Calculated properties

According to DFT-r2SCAN, Zr₂MnAl₃ (space group P6₃/mmc) has a number of electrons in occupied 4d states per Zr atom of 3.1, a centre of gravity of the occupied Zr 4d states with respect to the Fermi energy of -1.55 eV, a number of electrons in occupied 3d states per Mn atom of 5.6, a centre of gravity of the occupied Mn 3d states with respect to the Fermi energy of -2.70 eV, a number of electrons in occupied 3p states per Al atom of 2.4 and a centre of gravity of the occupied Al 3p states with respect to the Fermi energy of -3.10 eV.

At the DFT-r2SCAN level, La₅Y₂In (space group Fmm2) shows a number of electrons in occupied 5d states per La atom of 2.4, a centre of gravity of the occupied La 5d states with respect to the Fermi energy of -1.00 eV, a number of electrons in occupied 4f states per La atom of 0.1, a centre of gravity of the occupied La 4f states with respect to the Fermi energy of -0.60 eV, a number of electrons in occupied 4d states per Y atom of 1.8 and a centre of gravity of the occupied Y 4d states with respect to the Fermi energy of -0.85 eV.